When NaAsTeO6 (P321) is calculated with r²SCAN+rVV10, the magnetic moment is 0.00 μB per atom.